derived from AMSET without the carriers' screening of phonons (r2SCAN's bands fitted to HSE06's, with spin-orbit coupling), and from the phonons' Boltzmann equation (r2SCAN) gives Cd5OS4 (I-4m2) a dimensionless figure of merit at 600 K, optimized over hole concentration, with the phonon thermal conductivity scaled from 300 K of 0.17.
derived from AMSET without the carriers' screening of phonons (r2SCAN's bands fitted to HSE06's, with spin-orbit coupling), and from the phonons' Boltzmann equation (r2SCAN+rVV10) predicts that CaSn$_4$Te$_5$ (I4/m, tetragonal) (temperature: 300) has a dimensionless figure of merit at 600 K, optimized over hole concentration, with the phonon thermal conductivity scaled from 300 K of 1.91.